| Compound | Symmetry | Case | Theory | Result |
|---|---|---|---|---|
| monoclinic Br2 Cl4 Co1 K2 | C2/m, no. 12 | - | r2SCAN+U+rVV10 | states at the Fermi level 0.29 per eV per atom |
| tetragonal Pd2 Ti1 | I4/mmm, no. 139 | -1% [001] uniaxial strain | HSE06 hybrid DFT | volume 15 Å³/atom |